CuMgScTe3 [P21/m] by r2SCAN+rVV10 → cell volume (12 atoms) 302.0 Å³, volume per atom 25.17 Å³
Bi2S2Te [I4/mmm] by r²SCAN → cell volume (Z = 2) 279.2 Å³